Computed values

Ca<sub>2</sub>Ru<sub>2</sub>SnSi [P4mm] by r2SCAN → interband contribution to ε<sub>2</sub> at 0.5 eV 8.2, interband contribution to ε<sub>2</sub> at 0.75 eV 22, interband contribution to ε<sub>2</sub> at 1 eV 37, interband contribution to ε<sub>2</sub> at 1.25 eV 16, interband contribution to ε<sub>2</sub> at 1.5 eV 18, interband contribution to ε<sub>2</sub> at 2 eV 15
ZrNiAs [P6<sub>3</sub>/mmc] by r2SCAN → interband contribution to ε<sub>2</sub> at 0.5 eV 23, interband contribution to ε<sub>2</sub> at 0.75 eV 13, interband contribution to ε<sub>2</sub> at 1 eV 16, interband contribution to ε<sub>2</sub> at 1.25 eV 22, interband contribution to ε<sub>2</sub> at 1.5 eV 18, interband contribution to ε<sub>2</sub> at 2 eV 16
ScAu<sub>6</sub>In [C2/m] by r2SCAN → interband contribution to ε<sub>2</sub> at 0.5 eV 65, interband contribution to ε<sub>2</sub> at 0.75 eV 43, interband contribution to ε<sub>2</sub> at 1 eV 40, interband contribution to ε<sub>2</sub> at 1.25 eV 48, interband contribution to ε<sub>2</sub> at 1.5 eV 39, interband contribution to ε<sub>2</sub> at 2 eV 24
MgGa<sub>12</sub> [Im-3] by r2SCAN → interband contribution to ε<sub>2</sub> at 0.5 eV 252, interband contribution to ε<sub>2</sub> at 0.75 eV 127, interband contribution to ε<sub>2</sub> at 1 eV 97, interband contribution to ε<sub>2</sub> at 1.25 eV 62, interband contribution to ε<sub>2</sub> at 1.5 eV 38, interband contribution to ε<sub>2</sub> at 2 eV 17